compound & symmetry & method & conduction-band effective mass at 15° from the c axis [m_0] & electron effective mass along b [m_0] & effective mass of electrons at an angle of 15° to the normal of the (100) plane [m_0] \\
\hline
Ba1 H1 K1 O4 Si1 & P2$_1$, monoclinic & r2SCAN meta-GGA & 0.47 & 0.50 & 0.51 \\